| compound | symmetry | functional | main component Vzz of the EFG tensor at Al [×10²¹ V/m²] | electric field gradient asymmetry η at the aluminum nucleus | magnitude of e²qQ/h at the Al site [MHz] | highest zero-field quadrupole resonance frequency of the Al nuclei [MHz] |
|---|---|---|---|---|---|---|
| hexagonal AlTi₄N₃ | P6₃/mmc | r2SCAN | -4.03 | 0.00 | 14.3 | 4.29 |